| crystal | space group | functional | remark | result |
|---|---|---|---|---|
| Ti₃VAl₂C₂ | P3m1 | MACE-MPA-0 (machine-learned potential) | - | unit cell volume 106.7 Å³; number of formula units Z 1; volume per atom 13.34 Å³ |
| Fe6Ti4O15 | P-1 | r2SCAN+U | - | volume of the conventional unit cell (50 atoms) 525.5 Å³ |
| NaNb₆Ge₆Sb₆ | I4/mmm | r2SCAN+rVV10 | - | conventional cell volume (38 atoms) 754.3 Å³ |
| Ti₂PtSi₂ | P4/mbm | r2SCAN+SOC | - | unit cell volume 146.7 Å³; number of formula units Z 2 |
| LaMoN₃ | C2/c | hybrid DFT (HSE06) | - | cell volume 651.2 Å³; number of formula units Z 8 |
| Ni₄Ag₂Si₇ | C2/m | DFT (r2SCAN) | - | cell volume 359.8 Å³; number of atoms in the cell 26; volume per atom 13.84 Å³ |
| Nb2Ga3Ge | C2/m | DFT (r2SCAN) | - | unit cell volume (24 atoms) 408.7 Å³ |
| Zr3BC3 | P4/mmm | DFT (PBEsol) | - | unit cell volume (Z = 1) 84.58 Å³ |
| CaNb₂O₅ | Pmmn | DFT (PBEsol) | - | cell volume V 216.4 Å³; number of atoms in the cell 16 |
| C12H8AgN5S3 | C2 | r2SCAN+D3(BJ) | - | cell volume 730.3 Å³; number of atoms in the cell 58; volume per atom 12.59 Å³ |
| SrPdCuGe₂ | I-4m2 | PET-OMAD-S (machine-learned potential) | - | cell volume 187.3 Å³; number of formula units Z 2 |
| BiSb₇ | R3m | r2SCAN+D3(BJ) | - | unit cell volume (hexagonal axes, 24 atoms) 753.9 Å³; volume per atom 31.41 Å³ |
| CaGeSe2 | Pm | DFT (r2SCAN) | - | unit cell volume 102.0 Å³; number of formula units Z 1; volume per atom 25.50 Å³ |
| B₆N₅P | P-62m | rev-vdW-DF2 | - | volume of the conventional unit cell 120.1 Å³; number of atoms in the cell 12; volume per atom 10.01 Å³ |
| Fe₈Co₅Pd₃ | Cmm2 | EAM (force field) | doubtful: it relaxed to a cell whose proportions differ from the given one's by over 8% | unit cell volume 384.8 Å³; number of atoms in the cell 32 |
| BaPd8O16 | Pc | DFT (r2SCAN) | - | volume of the unit cell (Z = 2) 621.0 Å³; volume per atom 12.42 Å³ |
| Al₃Nb₃N₈ | Pm | rev-vdW-DF2 | - | unit cell volume (14 atoms) 189.4 Å³ |
| Nb2Pd3Se8 | Pbam | DFT (r2SCAN) | - | conventional cell volume 609.7 Å³; number of formula units Z 2 |
| Bi₂Sb₄O₈S | P-1 | BEEF-vdW | - | cell volume 316.7 Å³; number of atoms in the cell 15 |
| AgBiCuF₆ | C2/c | DFT (r2SCAN) | - | cell volume 546.5 Å³; number of atoms in the cell 36; volume per atom 15.18 Å³ |
| Zn₃Ag | Cmmm | DFT (LDA) | - | unit cell volume 112.7 Å³; number of formula units Z 2; volume per atom 14.09 Å³ |
| WGeTa | I4mm | DFT (r2SCAN) | - | unit-cell volume (Z = 2) 96.89 Å³ |
| InAl₃N₄ | Cm | DFT (r2SCAN) | - | unit-cell volume (16 atoms) 185.6 Å³ |
| CaP (calcium monophosphide) | P-62m | HSEsol | - | unit cell volume 281.9 Å³; number of formula units Z 6; volume per atom 23.49 Å³ |
| Ga₇N₃Sb₂As₂ | P1 | hybrid DFT (HSE06) | - | volume of the unit cell (Z = 1) 255.5 Å³ |
| CdZnSe2 | P-4m2 | AM05 | - | unit cell volume 103.3 Å³; number of formula units Z 1 |
| CsRb₂GdF₆ | C2/m | DFT (r2SCAN) | - | unit-cell volume 458.4 Å³; number of formula units Z 2 |
| Mo4BSi | P4/mcc | r2SCAN+SOC | - | volume of the unit cell 159.2 Å³; number of formula units Z 2; volume per atom 13.26 Å³ |
| CsBa₂PuO₆ | P2₁/c | DFT (r2SCAN) | - | cell volume (20 atoms) 392.4 Å³; volume per atom 19.62 Å³ |
| BaTlSb | Cmc21 | rev-vdW-DF2 | - | conventional cell volume 477.2 Å³; number of formula units Z 4 |
| Ag7CuMg16Ga8Te32 | I-42m | HSEsol | - | unit-cell volume (128 atoms) 3996 Å³ |
| BaPdZn2Ga | P4/mmm | DFT (r2SCAN) | - | unit cell volume (5 atoms) 116.4 Å³ |